r²SCAN predicts that Ca9Mg9Pd16Au2Si18 (Cm) (close pair) has a shortest Au···Au pair distance d_min of 3.810 Å.